DFT-r2SCAN predicts that ordered Mg0.25Cd0.5Zn0.25S (P3m1) has a unit cell volume (8 atoms) of 186.1 Å³.
DFT-PBE gives AlB2-type yttrium diboride a unit cell volume of 36.26 Å³ and a number of formula units Z of 1.
PET-OMAD-S (machine-learned potential) predicts that Cd2HgZnTe4 (Amm2) has a unit cell volume of 523.4 Å³ and a number of formula units Z of 2.
SevenNet-0 (machine-learned potential) predicts that Cs3P2Cl9 (P-3m1) has a unit cell volume of 505.7 Å³ and a number of atoms in the cell of 14.